When Ca2BaSeO6 in R-3 (-1% biaxial strain parallel to (0001)) is calculated with r²SCAN, the lowest zone-center optical phonon frequency (negative if imaginary) is 91.21 cm^-1, the mean high-frequency relative permittivity is 3.562, the mean long-wavelength refractive index is 1.887 and the linear birefringence (e-ray index minus o-ray index) is -0.013.
We ran r²SCAN+rVV10 on SnPtSe4 in C2/m (for T = 300 K) and found that its median mean free path (MFP) of heat-conducting phonons is 87 nm, its median phonon group velocity (heat-carrying modes) is 2.4 km/s and its median relaxation time τ of the heat carriers is 33 ps.
When the (001) facet of Re3S4Br in P21/c (outermost layer S, subsurface ReS2, from the bulk band edges) is calculated with r²SCAN, the surface ionization energy is 6.13 eV.
When BeMgO2 in I-42d is calculated with r²SCAN, the calculated band gap Eg is 5.56 eV.